Calculated properties

crystal	symmetry	functional	Curie temperature [K]	mean field temperature [K]	Curie Weiss temperature [K]	magnon bandwidth [meV]
beta-RuTa	-	r²SCAN	236	276	276	381
F<sub>6</sub>PdSb	Fm-3m	r²SCAN	419	518	518	339
NbSI	F-43m	r²SCAN	8.5	232	232	440
As<sub>2</sub>RhSc<sub>6</sub>	P-62m	r²SCAN	351	467	467	294
HfMn<sub>2</sub>O<sub>6</sub>Sn	R3	r2SCAN+U	38	58	-88	6.8